Calculated properties

According to GGA-PBEsol, hexagonal EuCdSn in P6_3mc, hexagonal has a unit cell volume (6 atoms) of 157.0 Å³.
At the PET-OMat-S (machine-learned potential) level, hexagonal LuIr3B2 in P6/mmm, hexagonal shows a unit-cell volume of 80.16 Å³, a number of formula units Z of 1 and a volume per atom of 13.36 Å³.
At the LDA level, tetragonal LiZn2AlTe4 in I-42m, tetragonal shows a conventional cell volume (16 atoms) of 439.8 Å³ and a volume per atom of 27.49 Å³.
According to Stillinger-Weber (force field), trigonal Cd5HgS2Se4 in P3m1, trigonal has a volume of the unit cell (12 atoms) of 321.0 Å³ and a volume per atom of 26.75 Å³.
According to MS2, rutile-type nickel fluoride has a conventional cell volume of 66.54 Å³ and a number of atoms in the cell of 6.
According to PET-OMat-S (machine-learned potential), tetragonal Ti3Rh4Ni in P4/mmm, tetragonal has a conventional cell volume of 114.6 Å³ and a number of atoms in the cell of 8.
According to GGA-PBEsol, hexagonal Y2BiP3 in P-6m2, hexagonal has a volume of the conventional unit cell of 140.6 Å³ and a number of atoms in the cell of 6.
At the r²SCAN+rVV10 level, Y8SnBi3Te4 in R-3m shows a conventional cell volume (hexagonal axes, 48 atoms) of 1440 Å³ and a volume per atom of 30.01 Å³.
At the MACE-MPA-0 (machine-learned potential) level, trigonal HgZnSSe in P3m1, trigonal shows a unit cell volume of 201.8 Å³, a number of atoms in the cell of 8 and a volume per atom of 25.23 Å³.
At the LDA level, trigonal Al4B2As5Sb in P3m1, trigonal shows a volume of the conventional unit cell of 242.1 Å³ and a number of formula units Z of 1.
At the SevenNet-l3i5 (machine-learned potential) level, tetragonal HfGe3O8 in P-42m, tetragonal shows a unit cell volume of 124.8 Å³ and a number of atoms in the cell of 12.
According to r²SCAN+U, monoclinic CaCrRhO4 in P2_1/m, monoclinic has a cell volume V (Z = 4) of 339.4 Å³.